Computed values

compound  symmetry  method  result
tetragonal Cu5 P1 Pd1  P4/mmm  PET-OMat-S (machine-learned potential)  unit cell volume (7 atoms) 92.58 Å³
orthorhombic Ge1 O4 Si1  Cmmm  DFT-PBEsol  conventional cell volume 104.4 Å³; number of formula units Z 2; volume per atom 8.702 Å³
TiNb2AlC2  P3m1  DFT-r2SCAN  volume of the unit cell 158.1 Å³; number of formula units Z 2; volume per atom 13.17 Å³
SrCa3Mg6Ga2  R3m  PET-OMat-S (machine-learned potential)  cell volume (hexagonal axes) 964.6 Å³; number of formula units Z 3; volume per atom 26.80 Å³
orthorhombic magnesium tetraboride  Pnma  vdW-DF3-opt2  unit-cell volume 177.4 Å³; number of formula units Z 4
orthorhombic Ca1 La6 Mg5  Cmmm  DFT-r2SCAN  unit cell volume 784.1 Å³; number of formula units Z 2
hexagonal Cd1 Si1 Sr1  P63/mmc  DFT-r2SCAN  unit cell volume (6 atoms) 159.2 Å³
Sc4AlInSe2  P2/m  SevenNet-l3i5 (machine-learned potential)  volume of the conventional unit cell (8 atoms) 174.2 Å³; volume per atom 21.77 Å³
hexagonal Si1 Sn2 Ti3 Zr3  P-62m  DFT-r2SCAN  unit cell volume (9 atoms) 178.3 Å³
ScAlN2  P-4m2  MS0  unit cell volume 49.94 Å³; number of atoms in the cell 4
tetragonal Al1 Cs2 I1 Te2  I-4m2  DFT-r2SCAN  volume of the unit cell (12 atoms) 483.8 Å³
CoInSi  P21/m  r2SCAN+rVV10  unit cell volume 91.27 Å³; number of atoms in the cell 6
tetragonal Al2 Ga2 Re3 Si4 Tc1  P4mm  DFT-r2SCAN  volume of the unit cell 161.9 Å³; number of atoms in the cell 12; volume per atom 13.49 Å³
PtZnSi  F-43m  r2SCAN+rVV10  unit cell volume (Z = 4) 193.8 Å³
hexagonal La1 Os2  P63/mmc  DFT-PBE  unit cell volume 232.4 Å³; number of atoms in the cell 12
zircon gadolinium vanadate  -  r2SCANh  volume of the conventional unit cell 328.3 Å³; number of atoms in the cell 24; volume per atom 13.68 Å³